Q: What does r2SCAN+rVV10 give for BaAc2MnS5 (I4/mcm)?
A: The m_e* (∥ ab) is 0.47 mₑ and the effective mass of electrons along the crystallographic c axis is 0.82 mₑ.

Q: What does r2SCAN+U give for MnIn2HfO6 (R3)?
A: The m_e* (∥ ab) is 0.33 mₑ and the effective mass of electrons along the crystallographic c axis is 0.35 mₑ.

Task: estimate the r2SCAN meta-GGA result for ZrCuSiAs-type LaMnAsO (P4/nmm).
Answer: m_e* (∥ ab) 2.9 mₑ and effective mass of electrons along the crystallographic c axis 13 mₑ

Q: What does r2SCAN meta-GGA give for MgPaSbO6 (P-31c)?
A: The m_e* (∥ ab) is 11 mₑ and the effective mass of electrons along the crystallographic c axis is 4.3 mₑ.

Q: What does r2SCAN+rVV10 give for C10H13Cl3N4Ni (Cc)?
A: The electron effective mass along [010] is 20 mₑ and the electron m* (∥ a) is 22 mₑ.

Q: What does r2SCAN+rVV10 give for CaMgIn2Cl6 (calcium magnesium indium chloride) (R-3)?
A: The m_e* (∥ ab) is 0.76 mₑ and the effective mass of electrons along the crystallographic c axis is 0.52 mₑ.

Task: estimate the r2SCAN meta-GGA result for Tl2Pb2NpO6 (thallium lead neptunium oxide) (C2/m).
Answer: m_e* (⊥ ab) 0.94 mₑ, electron m* (∥ a) 1.2 mₑ and electron effective mass along [010] 1.7 mₑ

Q: What does r2SCAN+rVV10 give for C10H18O2 (P21)?
A: The electron effective mass along [010] is 4.7 mₑ and the electron effective mass along a direction 6° from [001] is 10 mₑ.

Q: What does r2SCAN+rVV10 give for CH5NTeZn (Pbca)?
A: The effective mass of electrons along the crystallographic c axis is 0.32 mₑ, the electron m* (∥ a) is 0.34 mₑ and the electron effective mass along [010] is 8.8 mₑ.

Q: What does r2SCAN meta-GGA give for Cs3K3HgF8 (cesium potassium mercury fluoride) (R-3m)?
A: The m_e* (∥ ab) is 0.93 mₑ and the effective mass of electrons along the crystallographic c axis is 0.88 mₑ.

Task: estimate the r2SCAN meta-GGA result for BaSrYSbO6 (P222).
Answer: effective mass of electrons along the crystallographic c axis 0.44 mₑ, electron m* (∥ a) 0.44 mₑ and electron effective mass along [010] 0.45 mₑ

Q: What does r2SCAN+rVV10 give for RbKSiSeS2 (C2/m)?
A: The effective mass m_n* for electrons 16° away from [101] is 0.66 mₑ, the electron effective mass along [010] is 0.73 mₑ and the effective mass m_n* for electrons 7° away from [10−1] is 3.0 mₑ.